Formula  Space group  Method  Result
magnesium mercury zinc telluride (MgHg$_{2}$ZnTe$_{4}$)  P3m1  r2SCAN  unit cell volume 266.6 Å³; number of atoms in the cell 8
Sn$_{3}$Ge$_{2}$Si  Cm  GFN1-xTB (tight binding)  unit cell volume (Z = 2) 334.4 Å³; volume per atom 27.87 Å³
matlockite-type SrClF  P4/nmm  LDA  unit cell volume (6 atoms) 109.8 Å³; volume per atom 18.30 Å³
BaFePtP2  F222  CHGNet 0.3.0 (machine-learned potential)  cell volume V (20 atoms) 399.7 Å³
Co$_{2}$PtNi intermetallic  Pmmm  EAM (force field)  unit cell volume (Z = 1) 47.09 Å³
NaAlSi$_{2}$O$_{6}$ jadeite  -  PBEsol  cell volume V (Z = 4) 410.3 Å³
Gd$_{2}$CuPtAl$_{8}$Ge$_{4}$  C2/m  HSE06  unit cell volume (32 atoms) 619.0 Å³
TaV$_{3}$S$_{4}$Se$_{4}$  P3m1  rVV10  cell volume V (Z = 1) 239.4 Å³; volume per atom 19.95 Å³